First-principles data

Task: estimate the r2SCAN+rVV10 result for Ba$_{5}$S$_{4}$Se (space group Immm) (temperature: 600 K).
Answer: frequency below which phonons contribute 50% of κ$_{L}$ 35 1/cm and frequency below which phonons contribute 90% of κ$_{L}$ 85 1/cm

Q: What does r2SCAN+rVV10 give for Br$_{9}$CsZr$_{2}$ (space group P2/c)?
A: The average volume per atom is 33.3 Å3/atom.

Task: estimate the DFT-r2SCAN result for Ba$_{2}$O$_{6}$PaTl (space group C2/m).
Answer: average QTAIM atomic volume of Tl 15.4 Å3, average QTAIM atomic volume of Ba 24.0 Å3, average QTAIM atomic volume of Pa 15.2 Å3 and average QTAIM atomic volume of O 14.7 Å3

Task: estimate the DFT-HSE06 result for a random alloy of SrIn0.75Y1.25O4 (space group Pnma).
Answer: calculated E$_{g}$^SOC 4.62 eV

Q: What does DFT-r2SCAN give for IrRh$_{2}$Zn$_{3}$Zr$_{3}$ (space group P$\bar{6}$2m)?
A: The mean ε2 over 800–2500 nm (interband only, no Drude term) is 42.

Q: What does DFT-r2SCAN give for F$_{6}$In$_{2}$Sr (space group C2/c) (remark: elastically unstable)?
A: The second-order elastic constant C$_{11}$ is 43.6 GPa, the second-order elastic constant C$_{12}$ is 20.7 GPa, the second-order elastic constant C$_{13}$ is -5.8 GPa, the second-order elastic constant C$_{22}$ is 34.3 GPa, the second-order elastic constant C$_{23}$ is 6.6 GPa and the second-order elastic constant C$_{33}$ is 32.4 GPa.

Q: What does DFT-r2SCAN give for AsPt$_{4}$Sb$_{3}$Sr$_{2}$ (space group P$\bar{4}$m2)?
A: The lightness in the CIE L*a*b* color space is 76, the redness (a*) is -2, the b* value is 16 and the C* (CIELAB color) is 16.

Task: estimate the DFT-r2SCAN result for Al$_{9}$Pd$_{2}$Sr (space group I4$_{1}$/amd).
Answer: abs(C$_{Q}$) for Pd 26.5 MHz and highest Pd NQR frequency 7.18 MHz